Task: estimate the r2SCAN meta-GGA result for NiIrCr (P2_1/m, no. 11).
Answer: mean Ni–neighbor distance (12 nearest neighbors) 2.563 Å

Q: What does r2SCAN meta-GGA give for TaNd3N4 (C2/c, no. 15)?
A: The cell volume per atom is 14.9 Å3/atom.

Q: What does r²SCAN+D3(BJ) give for C28H14Cl2N4 (P-1) (+1.5% biaxial strain in the (001) plane)?
A: The lattice constant a is 7.316 Å, the lattice parameter b is 8.114 Å, the unit cell dimension c is 9.715 Å, the ρ is 1.531 g cm⁻³, the avg. NN distance r_NN is 1.201 Å and the d_min(N–first shell) is 1.170 Å.

Q: What does SevenNet-0 (machine-learned potential) give for the (110) surface of CaY4Rh5 (P4/mmm) (9.6 Å film)?
A: The specific surface energy is 1.07 J/m².